Computed values

Within r2SCAN+rVV10, the VN(100) [Fm3̄m]/Ag(100) [Fm3̄m] interface is found to have a work of separation of 1.50 J/m², a shortest distance across of 2.38 Å and a contact potential of -0.53 eV.

Within r2SCAN+rVV10, the Ba₂Nb₅O₉(001) [P4/mmm]/LiO(101̄0) [P6₃/mmc] interface (remark: this method failed a lab check: work of separation) is found to have a work of separation of 1.97 J/m².

Within r2SCAN+rVV10, Tl(0001) on Si-ended CoSi(111) (FeSi structure) is found to have a work of separation of 1.72 J/m², a work of adhesion (at most twice the metal's surface energy) of 0.94 J/m², a contact angle of 0 degrees and a spacing of 1.79 Å.

Within r2SCAN+rVV10, Pm-3m BaMoO3(110) on F-43m CdS(110) (remark: this method failed a lab check: work of separation) is found to have a work of separation of 1.28 J/m².

Within r2SCAN+rVV10, the WS₂(0001) [P6₃/mmc]/Si₃N₄(101̄0) [P31c] interface is found to have a work of separation of 0.632 J/m², a shortest distance across of 2.35 Å and an interface dipole of -1.00 eV.

Within r2SCAN+rVV10, Ccce AuSn4(010) on F-43m ErAuSn(100) (remark: this method failed a lab check: work of separation) is found to have a work of separation of 1.69 J/m².

Within r2SCAN+rVV10, the LiPb(011̄2) [R3̄m]/Dy₂O₃(110) [Ia3̄] interface (remark: this method failed a lab check: work of separation) is found to have a work of separation of 1.06 J/m².

Within r2SCAN+rVV10, the Hf₃Te₂(001) [I4/mmm]/TaSi₂(101̄0) [P6₄22] interface is found to have a work of separation of 1.09 J/m², a shortest distance across of 2.75 Å and a contact potential of 0.26 eV.

Within r2SCAN+rVV10, the HfS₃(001) [P2₁/m]/HfSe₂(0001) [P3̄m1] interface is found to have a work of separation of 0.269 J/m², a shortest distance across of 3.45 Å and an interface dipole of -0.0757 eV.

P4/mmm K2PtCl4(100) on P4/mmm K2PdCl4(100), fit 2 was studied in r2SCAN+rVV10, where its work of separation equals 0.547 J/m², its shortest distance across equals 3.17 Å and its interface dipole equals 0.167 eV.

Within r2SCAN+rVV10, P63/mmc InSe(0001) on I41/amd ScVO4(101), fit 2 is found to have a work of separation of 0.361 J/m², a shortest distance across of 2.96 Å and an interface dipole of -0.181 eV.

Within r2SCAN+rVV10, the CuAu₃(100) [Pm3̄m]/Nb₂B₃(010) [Cmcm] interface is found to have a work of separation of 3.75 J/m², a shortest distance across of 2.24 Å and a contact potential of 0.74 eV.

the CaSnF₆(011̄2) [R3̄]/CaPtF₆(011̄2) [R3̄] interface was studied in r2SCAN+rVV10, where its work of separation equals 0.969 J/m², its shortest distance across equals 2.24 Å and its interface dipole equals 0.0176 eV.

the Cu₃Sn(001) [Pmmn]/SrBi₂Ta₂O₉(110) [Cmc2₁] interface was studied in r2SCAN+rVV10 (remark: this method failed a lab check: work of separation), where its work of separation equals 0.78 J/m².

the NbFeSb(110) [F4̄3m]/Y₂Ti₂O₇(110) [Fd3̄m] interface was studied in r2SCAN+rVV10, where its work of separation equals 1.22 J/m², its shortest distance across equals 1.97 Å and its interface dipole equals 1.02 eV.

the WSe₂(0001) [P6₃/mmc]/Ta₂O₅(100) [C2/c] interface was studied in r2SCAN+rVV10, where its work of separation equals 0.40 J/m², its shortest distance across equals 3.08 Å and its interface dipole equals -0.15 eV.

the Pb(111)/ζ-Fe2N-type Mo₂C(110) interface was studied in r2SCAN+rVV10, where its work of separation equals 2.24 J/m², its work of adhesion (at most twice the metal's surface energy) equals 0.931 J/m², its contact angle equals 0 degrees and its spacing equals 1.91 Å.

the MgRh₂O₄(110) [Fd3̄m]/Mg₂Si(110) [Fm3̄m] interface was studied in r2SCAN+rVV10, where its work of separation equals 4.09 J/m², its shortest distance across equals 1.72 Å and its interface dipole equals 0.90 eV.

Within r2SCAN+rVV10, P-62m TaN(10-10) on R-3c InF3(0001) (remark: this method failed a lab check: work of separation) is found to have a work of separation of 2.08 J/m².

Within r2SCAN+rVV10, the VRh₃(111) [Pm3̄m]/CuPN₂(100) [I4̄2d] interface (remark: this method failed a lab check: work of separation) is found to have a work of separation of 3.24 J/m².

Within r2SCAN+rVV10, Pnma ThSe2(100) on Fd-3m Ge(100) is found to have a work of separation of 0.883 J/m², a shortest distance across of 2.46 Å and an interface dipole of 0.524 eV.

Within r2SCAN+rVV10, the La(0001) [P6₃/mmc]/CoSi₂(111) [Fm3̄m] interface is found to have a work of separation of 3.76 J/m², a shortest distance across of 2.97 Å and a contact potential of -1.84 eV.

Within r2SCAN+rVV10, the Ir(111) [Fm3̄m]/SmRh(111) [Pm3̄m] interface is found to have a work of separation of 4.01 J/m², a shortest distance across of 2.67 Å and a contact potential of 1.73 eV.

the LaRh₂(110) [Fd3̄m]/Ba₂ZnBi₂(011) [Ibam] interface was studied in r2SCAN+rVV10 (remark: this method failed a lab check: work of separation), where its work of separation equals 1.81 J/m².

Within r2SCAN+rVV10, the Pd₃Te₂(110) [Cmcm]/W(110) [Im3̄m] interface, lattice match 2 is found to have a work of separation of 3.74 J/m², a shortest distance across of 2.62 Å and a contact potential of -0.0314 eV.

the Cu(001)/WC-terminated ζ-Fe2N-type W₂C(110) interface was studied in r2SCAN+rVV10, where its work of separation equals 3.32 J/m², its work of adhesion (at most twice the metal's surface energy) equals 3.32 J/m², its contact angle equals 49.9 degrees and its spacing equals 1.45 Å.

Within r2SCAN+rVV10, P-4m2 AlInP2(112) [zincblende (110)] on F-43m AlP(110) is found to have a work of separation of 2.18 J/m², a shortest distance across of 2.35 Å and an interface dipole of -0.104 eV.

the CdSnP₂(110) [I4̄2d]/AlF₃(101̄4) [R3̄c] interface was studied in r2SCAN+rVV10, where its work of separation equals 0.66 J/m², its shortest distance across equals 2.21 Å and its interface dipole equals -2.13 eV.

Within r2SCAN+rVV10, bilayer TiTeS (remark: this method failed a lab check: work of separation) is found to have a work of separation of 0.314 J/m².

the BaMg₂As₂(0001) [P3̄m1]/SbI₃(0001) [R3̄] interface was studied in r2SCAN+rVV10, where its work of separation equals 0.36 J/m², its shortest distance across equals 3.00 Å and its interface dipole equals -0.25 eV.

the Cs₂GeF₆(111) [Fm3̄m]/SiC(111)B [F4̄3m] interface was studied in r2SCAN+rVV10, where its work of separation equals 0.603 J/m², its shortest distance across equals 1.84 Å and its interface dipole equals -3.30 eV.

Within r2SCAN+rVV10, P42/nmc HfO2(001) on P-4m2 AlGaAs2(001) [zincblende (100)] is found to have a work of separation of 0.52 J/m², a shortest distance across of 1.96 Å and an interface dipole of -0.52 eV.